hcp Nb
functional: GW (G0W0@PBEsol)
theoretical band-gap energy: 0.00 eV
experiment: Nb (phase not stated): band gap = 0 eV (a metal, no gap)